Within r2SCAN+D3(BJ), InAl3Se4 [Cm] is found to have a unit cell volume (16 atoms) of 414.6 Å³.
Within hybrid DFT (HSE06), InTlCo3O8 [Cm] is found to have a unit-cell volume (26 atoms) of 275.1 Å³.
Within DFT (r2SCAN), Rb2Li5B7O14 [Ama2] is found to have a volume of the conventional unit cell of 1222 Å³ and a number of atoms in the cell of 112.
NaLa2TaO6 [P21/c] was studied in PET-MAD-S 1.6 (machine-learned potential), where its unit-cell volume equals 275.9 Å³ and its number of formula units Z equals 2.
lead diiodide (PbI2) [P-62m] was studied in DFT (PBE), where its volume of the unit cell equals 336.9 Å³ and its number of formula units Z equals 3.
Cr4K3S8 [R-3m] was studied in DFT (r2SCAN), where its volume of the unit cell (hexagonal axes, 45 atoms) equals 927.4 Å³.
Within SevenNet-l3i5 (machine-learned potential), Y3Ge2 [P4/mbm] is found to have a unit cell volume (10 atoms) of 247.2 Å³.
platinum ditelluride (PtTe2) [P63/mmc] was studied in rev-vdW-DF2, where its unit cell volume equals 154.5 Å³, its number of formula units Z equals 2 and its volume per atom equals 25.75 Å³.
Within r2SCAN+rVV10, Pb2HfTiO6 [Pmm2] is found to have a conventional cell volume of 134.1 Å³ and a number of formula units Z of 1.
Within DFT (PBE), AlTi3B2 [P63/mmc] is found to have a unit cell volume of 166.7 Å³ and a number of formula units Z of 2.
Within DFT (PBEsol), wurtzite gallium(III) phosphide is found to have a volume of the unit cell (4 atoms) of 80.26 Å³.
Ti2Ge [P-62m] was studied in DFT (r2SCAN), where its unit-cell volume (Z = 3) equals 146.2 Å³.
Within rev-vdW-DF2, P4Se2S3 [C2/c] is found to have a unit-cell volume of 833.5 Å³ and a number of formula units Z of 4.
Within hybrid DFT (HSE06), Ca4La4IrRu [I4/mmm] is found to have a unit cell volume (20 atoms) of 735.2 Å³.
Within PET-OMAD-S (machine-learned potential), W2RuSe4 [P-1] is found to have a conventional cell volume of 294.2 Å³ and a number of atoms in the cell of 14.
Within PBE+U, HfFe5Nd3O14 [P321] is found to have a unit-cell volume of 311.0 Å³ and a number of atoms in the cell of 23.